Calculated properties

- Mo8O15N (P-1): r²SCAN net magnetic moment 0.00 μB per formula unit
- TiCoGe (P-62m): r²SCAN net magnetic moment 0.00 μB per formula unit
- Gd4B2N5 (C2/m): r²SCAN net magnetic moment 0.00 μB per formula unit
- Li2BC (R-3m): r2SCAN+rVV10 net magnetic moment 0.00 μB per formula unit